First-principles data

[DFT-PBEsol] intermetallic TaRuFeTl in F4̄3m: unit-cell volume = 243.0 Å³, number of atoms in the cell = 16
[hybrid DFT (HSE06)] Ca6TiS8 in Fm-3m: unit cell volume (60 atoms) = 1421 Å³
[vdW-DF3-opt1] CuScTe2 in I-42d: unit-cell volume (16 atoms) = 476.0 Å³
[hybrid DFT (HSE06)] KClF6 in R-3m: conventional cell volume (hexagonal axes) = 379.1 Å³, number of formula units Z = 3
[DFT (r2SCAN)] Y5B in P63/mmc: unit cell volume = 351.1 Å³, number of atoms in the cell = 12
[r2SCAN+D3(BJ)] zirconium titanium telluride (ZrTi₃Te₈) in R3̄m: unit cell volume (hexagonal axes) = 1044 Å³, number of atoms in the cell = 36, volume per atom = 28.99 Å³
[r2SCAN+rVV10] RbAs₄O₆I in P6/mmm: unit cell volume (12 atoms) = 222.7 Å³, volume per atom = 18.56 Å³
[DFT (r2SCAN)] Y₄As₃Se in I4/mmm: volume of the unit cell = 391.2 Å³, number of formula units Z = 2, volume per atom = 24.45 Å³